Simulation summary

C10H16N2O8Pd (P1, #1) by DFT-HSE06 -> computed band-gap energy 4.37 eV
CuLaSrTe2Se (Cmcm, #63) by r2SCAN+rVV10 and r2SCAN -> Fröhlich coupling constant α for electrons 1.32, electron polaron binding energy Ep 26 meV, electron polaron effective mass 0.80 m_e, Frohlich coupling strength for holes 1.32, stabilisation energy of the hole polaron 27 meV, h⁺ polaron eff. mass 0.80 m_e
Ni8Ir2Ga (C2/m) by DFT-r2SCAN -> mean Bader basin volume V_Bader of Ni 10.5 Å³, mean Bader basin volume V_Bader of Ir 15.5 Å³, mean Bader basin volume V_Bader of Ga 11.3 Å³
La2Ni4Ga3Al (P-4m2) by DFT-r2SCAN -> N(EF) 0.73 per eV per atom
Y4Se2S (R-3m), (0001) surface, ending in Y over Se by r2SCAN+rVV10 -> work function Φ 3.55 eV
Cu3Pd2 (P4/mmm, #123) by DFT-r2SCAN -> R(450 nm) 57 %, R(550 nm) 62 %, R(633 nm) 65 %, R(650 nm) 66 %
inverse trirutile Mn2TeO6 (P42/mnm, #136) by r2SCAN+U -> shear modulus 74.2 GPa, Young modulus 195 GPa, transverse contraction ratio 0.31, crystal density 5.61 g/cc, K 169 GPa, universal anisotropy 1.8 [measured: density = 5.69 g/cm³ (trirutile, powder, 293 K, pycnometry)]
C15H11ClO (P-1) by r2SCAN+rVV10 -> bulk-to-shear modulus ratio 2.39, longitudinal wave speed cL 3.67 km/s, transverse speed of sound 1.90 km/s, average sound speed v_avg 2.13 km/s, Debye temperature θD 296 K, minimum lattice thermal conductivity 0.91 W m-1 K-1